Simulation summary

RbSrSi2NH6F22 (P1) by derived from DFT (r²SCAN) → energy gap Eg of the r²SCAN calculation used as input to G₀W₀ 4.65 eV